Simulation summary

When Co3PdSb4 (P63/mmc) is calculated with r2SCAN, the bulk modulus is 110 GPa.
We ran r2SCAN on Ag2 Ba1 S3 Se1 Si1 (P1, #1) and found that its bulk modulus is 42 GPa.
When Gd1 O4 Ta1 (P21/c, #14) is calculated with r2SCAN, the bulk modulus is 154 GPa.
When As1 In6 P3 Sb2 (P1, #1) is calculated with PET-MAD-S 1.6+D3(BJ) (machine-learned potential), the bulk modulus is 57 GPa.
We ran r2SCAN on Cu2 Hf1 Nb1 Sn4 (P4mm, #99) and found that its bulk modulus is 113 GPa.
When Pd2 Si3 Ti3 (Cmcm, #63) is calculated with r2SCAN, the bulk modulus is 167 GPa.
When Pt12 Rh1 Zn3 (P4/mmm, #123) is calculated with r2SCAN, the bulk modulus is 243 GPa.
When Cs1 Pd2 Sn1 (Pmmn, #59) is calculated with r2SCAN, the bulk modulus is 29 GPa.
When TaW (Cmmm) is calculated with r2SCAN, the bulk modulus is 256 GPa.
We ran r2SCAN on ErCu2Ge2 (I4/mmm) and found that its bulk modulus is 114 GPa.
When Al1 B2 W2 (I-4m2, #119) is calculated with r2SCAN, the bulk modulus is 280 GPa.
We ran r2SCAN on Fe4 Ge2 Y1 (Pnnm, #58) and found that its bulk modulus is 118 GPa.